First-principles data

Within r2SCAN, Ca3AlP3 (space group Pnma) is found to have a ratio of bulk to shear moduli (K/G) of 1.53, a P-wave velocity VP of 6.42 km/s, a shear wave velocity of 3.79 km/s, a mean acoustic wave velocity of 4.20 km/s, a characteristic Debye temperature Θ of 441 K and a minimum lattice thermal conductivity κ_min of 0.97 W/(m·K).

tetragonal La₅Pt₂As (space group #140) was studied in r2SCAN (remark: metallic, and in good metals electrons carry most of the heat), where its ratio of bulk to shear moduli (K/G) equals 3.35, its P-wave velocity VP equals 3.05 km/s, its shear wave velocity equals 1.41 km/s, its mean acoustic wave velocity equals 1.59 km/s, its characteristic Debye temperature Θ equals 155 K and its minimum lattice thermal conductivity κ_min equals 0.35 W/(m·K).